RbKRe2O8 [C2/m] | r2SCAN | energy of formation: -2.01 eV per atom